Computed values

[DFT-LDA] BaAu5 (F-43m): volume of the conventional unit cell (Z = 4) = 482.0 Å³, volume per atom = 20.08 Å³
[HSE06 hybrid DFT] YNi₄Sn intermetallic (Cmmm, No. 65): unit cell volume = 180.4 Å³, number of formula units Z = 2, volume per atom = 15.03 Å³
[DFT-LDA] L11 NiCu: cell volume V (hexagonal axes) = 62.20 Å³, number of atoms in the cell = 6
[HSE06 hybrid DFT] MgY2O4 (Cmce): cell volume = 341.0 Å³, number of atoms in the cell = 28, volume per atom = 12.18 Å³